Calculations on a Mg vacancy adjacent to N on the O site in rock-salt magnesium monoxide with HSE (remark: N_O–v_Mg(+5) may not be converged; N_O–v_Mg can rearrange into a lower defect; N_O(+4) may not be converged) yield a binding energy for ($\mathrm{N_{O}}$-$\mathrm{V_{Mg}}$)$^{•••••}$ from $\mathrm{N_{O}}^{••••}$ + $\mathrm{V_{Mg}}^{•}$ (positive means attraction) of 5.36 eV.